When NiPbAg2Cl8 (P2/m) is calculated with r2SCAN+U+rVV10, the energy above the convex hull is 72 meV per atom, the N(E_F) is 0.44 per eV per atom, the γ_band is 12.4 mJ/(mol K²), the crystal density is 4.40 g/cc and the heat of formation with spin-orbit effects included is -0.756 eV atom⁻¹.
When Ti3NTe (Cmcm) is calculated with r2SCAN meta-GGA, the energy above the convex hull is 120 meV per atom, the atomisation energy per atom is 5.31 eV atom⁻¹, the N(E_F) is 0.77 per eV per atom, the γ_band is 9.00 mJ/(mol K²), the crystal density is 6.30 g/cc and the heat of formation with spin-orbit effects included is -1.087 eV atom⁻¹.
We ran r2SCAN+rVV10 on PaCdI2F6 (Cmmm) and found that its energy above the convex hull is 82 meV per atom, its atomisation energy per atom is 4.47 eV atom⁻¹, its N(E_F) is 0.05 per eV per atom, its γ_band is 1.3 mJ/(mol K²), its crystal density is 5.16 g/cc and its heat of formation with spin-orbit effects included is -2.841 eV atom⁻¹.
We ran r2SCAN meta-GGA on Ba2Pd2Ga (C2/c) and found that its energy above the convex hull is 23 meV per atom, its atomisation energy per atom is 3.66 eV atom⁻¹, its N(E_F) is 0.28 per eV per atom, its γ_band is 3.35 mJ/(mol K²) and its crystal density is 6.98 g/cc.
When PdNi8S8 (Fm-3m) is calculated with r2SCAN meta-GGA, the energy above the convex hull is 23 meV per atom, the atomisation energy per atom is 4.27 eV atom⁻¹, the N(E_F) is 0.90 per eV per atom, the γ_band is 36.0 mJ/(mol K²) and the crystal density is 5.34 g/cc.
We ran r2SCAN meta-GGA on Ga4FeY (P21/m) and found that its energy above the convex hull is 73 meV per atom, its atomisation energy per atom is 3.73 eV atom⁻¹, its N(E_F) is 0.31 per eV per atom, its γ_band is 4.44 mJ/(mol K²) and its crystal density is 6.80 g/cc.
We ran r2SCAN meta-GGA on ZnPdNiSc (F-43m) and found that its energy above the convex hull is 61 meV per atom, its atomisation energy per atom is 4.13 eV atom⁻¹, its N(E_F) is 0.63 per eV per atom, its γ_band is 5.92 mJ/(mol K²) and its crystal density is 7.81 g/cc.
We ran r2SCAN meta-GGA on Ti2RhPdCu2Al2 (P-4m2) and found that its energy above the convex hull is 21 meV per atom, its atomisation energy per atom is 4.85 eV atom⁻¹, its N(E_F) is 0.64 per eV per atom, its γ_band is 12.08 mJ/(mol K²) and its crystal density is 7.20 g/cc.
We ran r2SCAN meta-GGA on Rh4FeMg2Ge (P4/mmm) and found that its energy above the convex hull is 13 meV per atom, its atomisation energy per atom is 4.76 eV atom⁻¹, its N(E_F) is 0.20 per eV per atom, its γ_band is 3.84 mJ/(mol K²) and its crystal density is 8.83 g/cc.
We ran r2SCAN meta-GGA on YCo2GeSi (I4mm) and found that its energy above the convex hull is 3 meV per atom, its atomisation energy per atom is 5.08 eV atom⁻¹, its N(E_F) is 0.44 per eV per atom, its γ_band is 5.20 mJ/(mol K²) and its crystal density is 6.83 g/cc.
When AuCaSr2N (P4/mmm) is calculated with r2SCAN+rVV10, the energy above the convex hull is 96 meV per atom, the atomisation energy per atom is 3.66 eV atom⁻¹, the N(E_F) is 0.49 per eV per atom, the γ_band is 5.75 mJ/(mol K²), the crystal density is 5.59 g/cc and the heat of formation with spin-orbit effects included is -0.721 eV atom⁻¹.
When InYLa2 (P4/mmm) is calculated with r2SCAN meta-GGA, the energy above the convex hull is 26 meV per atom, the atomisation energy per atom is 3.95 eV atom⁻¹, the N(E_F) is 0.98 per eV per atom, the γ_band is 9.28 mJ/(mol K²) and the crystal density is 6.39 g/cc.
We ran r2SCAN meta-GGA on Ti4Ir2O (Fd-3m) and found that its energy above the convex hull is 0.0 meV per atom, its atomisation energy per atom is 6.55 eV atom⁻¹, its N(E_F) is 0.86 per eV per atom, its γ_band is 14.21 mJ/(mol K²), its crystal density is 10.04 g/cc and its heat of formation with spin-orbit effects included is -1.437 eV atom⁻¹.
When Pt5WV2 (Pbam) is calculated with r2SCAN meta-GGA, the energy above the convex hull is 72 meV per atom, the atomisation energy per atom is 6.17 eV atom⁻¹, the N(E_F) is 0.84 per eV per atom, the γ_band is 15.84 mJ/(mol K²), the crystal density is 17.64 g/cc and the heat of formation with spin-orbit effects included is -0.444 eV atom⁻¹.
We ran r2SCAN meta-GGA on GaCuLa (P-6m2) and found that its energy above the convex hull is 20 meV per atom, its atomisation energy per atom is 4.04 eV atom⁻¹, its N(E_F) is 0.52 per eV per atom, its γ_band is 3.66 mJ/(mol K²) and its crystal density is 6.82 g/cc.
When Pt2MgLi2Si2 (R-3m) is calculated with r2SCAN meta-GGA, the energy above the convex hull is 11 meV per atom, the atomisation energy per atom is 4.39 eV atom⁻¹, the N(E_F) is 0.26 per eV per atom, the γ_band is 4.20 mJ/(mol K²), the crystal density is 7.61 g/cc and the heat of formation with spin-orbit effects included is -0.722 eV atom⁻¹.
When GaNi6W (P4/mmm) is calculated with r2SCAN meta-GGA, the energy above the convex hull is 20 meV per atom, the atomisation energy per atom is 5.00 eV atom⁻¹, the N(E_F) is 0.77 per eV per atom, the γ_band is 14.56 mJ/(mol K²), the crystal density is 11.09 g/cc and the heat of formation with spin-orbit effects included is -0.161 eV atom⁻¹.
We ran r2SCAN meta-GGA on Cr2Nb4Ge3C3 (C2/c) and found that its energy above the convex hull is 38 meV per atom, its atomisation energy per atom is 5.99 eV atom⁻¹, its N(E_F) is 0.44 per eV per atom, its γ_band is 12.5 mJ/(mol K²) and its crystal density is 7.50 g/cc.
We ran r2SCAN meta-GGA on Zn3PtSc4 (Pmmm) and found that its energy above the convex hull is 3 meV per atom, its atomisation energy per atom is 3.93 eV atom⁻¹, its N(E_F) is 0.57 per eV per atom, its γ_band is 10.80 mJ/(mol K²), its crystal density is 6.52 g/cc and its heat of formation with spin-orbit effects included is -0.653 eV atom⁻¹.
We ran r2SCAN meta-GGA on PdHf6As2 (P-62m) and found that its energy above the convex hull is 48 meV per atom, its atomisation energy per atom is 6.06 eV atom⁻¹, its N(E_F) is 0.55 per eV per atom, its γ_band is 11.61 mJ/(mol K²), its crystal density is 12.64 g/cc and its heat of formation with spin-orbit effects included is -0.728 eV atom⁻¹.
We ran r2SCAN meta-GGA on Rh6Y3Si5 (Pmmn) and found that its energy above the convex hull is 61 meV per atom, its atomisation energy per atom is 5.99 eV atom⁻¹, its N(E_F) is 0.37 per eV per atom, its γ_band is 12.2 mJ/(mol K²) and its crystal density is 7.24 g/cc.
When Re3Pr2Si5 (P4/mnc) is calculated with r2SCAN meta-GGA (remark: 4f levels left out), the energy above the convex hull is 3 meV per atom, the N(E_F) is 0.37 per eV per atom, the γ_band is 8.8 mJ/(mol K²), the crystal density is 9.32 g/cc and the heat of formation with spin-orbit effects included is -0.563 eV atom⁻¹.
When LaPd8In2 (C2/m) is calculated with r2SCAN meta-GGA, the energy above the convex hull is 77 meV per atom, the atomisation energy per atom is 4.33 eV atom⁻¹, the N(E_F) is 0.39 per eV per atom, the γ_band is 10.0 mJ/(mol K²) and the crystal density is 10.7 g/cc.
We ran r2SCAN meta-GGA on InMnNb6 (Pm-3) and found that its energy above the convex hull is 9 meV per atom, its atomisation energy per atom is 5.57 eV atom⁻¹, its N(E_F) is 0.62 per eV per atom, its γ_band is 11.60 mJ/(mol K²) and its crystal density is 8.40 g/cc.
We ran r2SCAN meta-GGA on NiLaBC (P4/nmm) and found that its energy above the convex hull is 61 meV per atom, its atomisation energy per atom is 5.99 eV atom⁻¹, its N(E_F) is 0.24 per eV per atom, its γ_band is 2.24 mJ/(mol K²) and its crystal density is 6.60 g/cc.
When Rh5Y4Sr (P4/mmm) is calculated with r2SCAN meta-GGA, the energy above the convex hull is 32 meV per atom, the atomisation energy per atom is 5.28 eV atom⁻¹, the N(E_F) is 0.43 per eV per atom, the γ_band is 10.1 mJ/(mol K²) and the crystal density is 7.73 g/cc.
We ran r2SCAN meta-GGA on Zn2ZrSi (P4/mmm) and found that its energy above the convex hull is 81 meV per atom, its atomisation energy per atom is 3.74 eV atom⁻¹, its N(E_F) is 0.24 per eV per atom, its γ_band is 2.28 mJ/(mol K²) and its crystal density is 6.59 g/cc.
We ran r2SCAN meta-GGA on Ag4Ca3 (R-3) and found that its energy above the convex hull is 32 meV per atom, its atomisation energy per atom is 2.80 eV atom⁻¹, its N(E_F) is 0.41 per eV per atom, its γ_band is 6.86 mJ/(mol K²) and its crystal density is 5.38 g/cc.
We ran r2SCAN meta-GGA on Ga4La9 (I4/m) and found that its energy above the convex hull is 4 meV per atom, its atomisation energy per atom is 4.05 eV atom⁻¹, its N(E_F) is 0.87 per eV per atom, its γ_band is 26.8 mJ/(mol K²) and its crystal density is 6.34 g/cc.
We ran r2SCAN meta-GGA on FeCrAs (P-62m) and found that its energy above the convex hull is 127 meV per atom, its atomisation energy per atom is 3.82 eV atom⁻¹, its N(E_F) is 0.70 per eV per atom, its γ_band is 4.98 mJ/(mol K²) and its crystal density is 6.97 g/cc.
When CoHfP (P21/m) is calculated with r2SCAN meta-GGA, the energy above the convex hull is 33 meV per atom, the atomisation energy per atom is 5.89 eV atom⁻¹, the N(E_F) is 0.31 per eV per atom, the γ_band is 2.16 mJ/(mol K²), the crystal density is 11.07 g/cc and the heat of formation with spin-orbit effects included is -1.066 eV atom⁻¹.
We ran r2SCAN meta-GGA on Pt4CeCa (F-43m) and found that its energy above the convex hull is 0.0 meV per atom, its atomisation energy per atom is 5.89 eV atom⁻¹, its N(E_F) is 1.04 per eV per atom, its γ_band is 14.64 mJ/(mol K²), its crystal density is 13.92 g/cc and its heat of formation with spin-orbit effects included is -1.066 eV atom⁻¹.